Formula & Symmetry & Theory & Relative contribution of phonon coherences to the lattice thermal conductivity at room temperature (BTE, r2SCAN+U) [%] & r2SCAN+U Boltzmann-transport phonon thermal conductivity anisotropy factor (highest/lowest direction) at room temperature & r2SCAN+U BTE phonon thermal conductivity κph in the direction of poorest heat conduction at room temperature [W/m-K] & Mean fractional linewidth ⟨Γ/ω⟩ at room temperature from the r2SCAN+U phonon Boltzmann equation [%] & Average κ_lat (r2SCAN+U, 300 K) [W/m-K] \\
\hline
Pt2TiO6 & Pnnm & Boltzmann equation in r²SCAN+U & 2.21 & 2.99 & 13.78 & 1.70 & 24.0 \\